Computed values

compound & space group & system & functional & remark & result \\
\hline
Co$_{2}$Fe$_{6}$Mn & C2/m & (201) surface & r2SCAN & - & work function 4.33 eV \\
Zr6Ge2Al & P-62m & - & PET-OMAD-S (machine-learned potential) & - & lowest zone-center optical phonon frequency (negative if imaginary) 73.70 cm^-1 \\
Au$_{8}$GeMg$_{2}$ & Immm & - & r2SCAN & - & formation energy -0.24 eV atom⁻¹ \\
Tl5V2Cl12 & P-1 & - & r2SCAN+U+rVV10 & - & highest spin moment in any atom-centred sphere 1.51 μ_B \\
F$_{2}$NNb & P2$_{1}$/c & - & r2SCAN+rVV10 & - & volume per atom 12.9 Å³/atom \\
magnesium metaniobate (MgNb$_{2}$O$_{6}$) & P$\bar{3}$1m & - & G0W0+BSE & - & binding energy E$_{bind}$ of the lowest momentum-direct exciton 0.940 eV; lowest optically allowed excitonic transition energy 4.137 eV; RI at 589 nm (incl. excitons) 2.312 \\
Cl$_{2}$SeSr$_{2}$ & R$\bar{3}$m & - & HSE06 & - & calculated smallest direct band-gap energy E$_{g}$,dir 4.74 eV; calculated band-gap energy (incl. SOC) 4.32 eV; calculated min. direct gap (incl. SOC) 4.61 eV \\
Ba3Sr3AgIn2 & P-62m & - & r2SCAN & - & modulus of the indium nuclear quadrupole coupling e²Qq/h 290 MHz; highest ν$_{NQR}$(In) 48.3 MHz \\
Ti8CO3 & C2/m & - & r2SCAN & - & EFG V$_{zz}$ (C) 0.12 ×10²¹ V/m²; η of the EFG at C 0.10 \\
C$_{13}$H$_{11}$ClO$_{3}$ & P2$_{1}$ & - & r2SCAN+rVV10 & - & bulk elastic modulus 12 GPa \\
Mg$_{4}$SrZn & Pmma & neutral strontium on the magnesium site (next to 8 Mg, 2 Sr and 2 Zn), 24-atom simulation cell & PBEsol+SOC & - & DOS near E$_{F}$ (about ±0.4 eV) 0.515 states/eV per atom \\
Co2Fe3P6TeO24 & P1 & - & r2SCAN+U & - & bulk elastic modulus 117 GPa \\
CoHfRh$_{2}$ & P4/mmm & - & r2SCAN & - & calculated band-gap energy (incl. SOC) 0.00 eV \\
indium monobismuthide (InBi) & P$\bar{6}$m2 & - & r2SCAN & - & formation energy 0.12 eV atom⁻¹ \\
As$_{2}$BiLi$_{12}$P & Imm2 & -3.6% strain applied along the [010] axis & PBEsol & - & electron effective mass m* 0.27 m₀ \\
CaSc2S4 & Pnma & self-trapped electron & r2SCAN & no self-trapped carrier was found & polaron binding energy 0.00 eV \\
Fe$_{6}$Sc$_{3}$Si$_{2}$Y & P3m1 & u: 6.2, j: 0.6, double counting: fixed, bands: pbesol, kelvin: 600 & PBEsol+DMFT at 600 K with U = 6.2 eV, J = 0.6 eV and a fixed double counting, paramagnetic & - & E$_{g}$ (DMFT, paramagnetic) 0.0 eV; m*/m$_{band}$ (DMFT) 2.07; Sommerfeld constant per formula unit calculated within DMFT 188.5 mJ/(mol K²); largest screened local moment along one axis from paramagnetic DMFT 0.88 μ_B; largest unscreened (instantaneous) local moment along one axis within DMFT 1.89 μ_B \\
CoNiP$_{4}$W$_{2}$ & P$\bar{3}$m1 & - & r2SCAN & - & basal-plane resistivity due to electron-phonon scattering at 300 K 32.83 μΩ-cm; c-axis ρ$_{e}$-ph at 300 K 36.04 μΩ-cm; electron-phonon coupling constant λ 0.364; electron mean free path at 300 K 6.639 nm \\
TeSO4 & Cc & neutral Li interstitial, 24-atom cell & r2SCAN+rVV10 & - & cell spin magnetic moment 1 μ_B \\
trimagnesium dinitride (Mg$_{3}$N$_{2}$) & Ia$\bar{3}$ & electrons in the conduction band & r2SCAN + spin-orbit coupling & - & Seebeck coefficient S at T = 300 K and doping concentration 1e+18 cm⁻³ -297 μV/K; Seebeck coefficient S at T = 300 K and doping concentration 1e+19 cm⁻³ -124 μV/K; Seebeck coefficient S at T = 300 K and doping concentration 1e+20 cm⁻³ -33 μV/K \\
Cu$_{5}$S$_{4}$Y & Immm & - & r2SCAN & - & splitting of the top two valence bands 0.09 eV \\
NbZr$_{5}$ & Cmmm & - & r2SCAN & - & spectral width of the indefinite-permittivity range 0.00 eV; absorptive part ε$_{2}$ of the interband dielectric function averaged from 800 to 2500 nm 47 \\
Fe$_{5}$Ni$_{2}$PdPt$_{2}$ & P4/mmm & (110) surface, 5.6 Å slab & HSE06 & - & calculated band gap 0.00 eV \\
Bi$_{5}$Sr$_{3}$ & Fdd2 & - & r2SCAN+rVV10 & - & Bi 6s PDOS per atom integrated over occupied states 1.9; band center ε_6s − E$_{F}$ of occupied Bi states -10.83 eV; Bi 6p PDOS per atom integrated over occupied states 3.8; band center ε_6p − E$_{F}$ of occupied Bi states -2.40 eV \\